L10 CrPt / r2SCAN / real part of the dielectric constant at a wavelength of 633 nm 12 / Im(ε) at 633 nm 19
CaAg$_{3}$Ge$_{2}$ in Immm / r2SCAN / real part of the dielectric constant at a wavelength of 633 nm 1.2 / Im(ε) at 633 nm 13
Y$_{5}$Sn$_{2}$Ge$_{2}$ in Cmce / r2SCAN / real part of the dielectric constant at a wavelength of 633 nm 2.9 / Im(ε) at 633 nm 14
NiRuAl2 in P4/mmm / r2SCAN / real part of the dielectric constant at a wavelength of 633 nm -0.43 / Im(ε) at 633 nm 23
Sr$_{2}$RhCu in Amm2 / r2SCAN / real part of the dielectric constant at a wavelength of 633 nm -0.50 / Im(ε) at 633 nm 13
Ca5PtGe2 in I4/mcm / r2SCAN / real part of the dielectric constant at a wavelength of 633 nm 2.8 / Im(ε) at 633 nm 8.0
Y$_{2}$Fe$_{5}$C$_{4}$ in Fmmm / r2SCAN / real part of the dielectric constant at a wavelength of 633 nm 7.6 / Im(ε) at 633 nm 20
NbCuZnGa in Pmmm / r2SCAN / real part of the dielectric constant at a wavelength of 633 nm 7.0 / Im(ε) at 633 nm 12
NbSn in Cmcm / r2SCAN / real part of the dielectric constant at a wavelength of 633 nm 5.5 / Im(ε) at 633 nm 24
TiZn in Pmma / r2SCAN / real part of the dielectric constant at a wavelength of 633 nm 4.6 / Im(ε) at 633 nm 25
Sc$_{2}$RhCuAl$_{4}$ in Amm2 / r2SCAN / real part of the dielectric constant at a wavelength of 633 nm -2.2 / Im(ε) at 633 nm 19
CaLaRu$_{2}$Sn$_{2}$ in P4mm / r2SCAN / real part of the dielectric constant at a wavelength of 633 nm 1.9 / Im(ε) at 633 nm 17
Y$_{8}$Se$_{3}$S$_{4}$ in C2/m / r2SCAN / real part of the dielectric constant at a wavelength of 633 nm -7.2 / Im(ε) at 633 nm 7.3
Y$_{2}$Cu$_{3}$Zn in Fmmm / r2SCAN / real part of the dielectric constant at a wavelength of 633 nm -14 / Im(ε) at 633 nm 8.2
Pd4Cu in I4/mmm / r2SCAN / real part of the dielectric constant at a wavelength of 633 nm -14 / Im(ε) at 633 nm 18
Sr$_{2}$Pt$_{4}$GaAs$_{3}$ in P-4m2 / r2SCAN / real part of the dielectric constant at a wavelength of 633 nm -3.2 / Im(ε) at 633 nm 13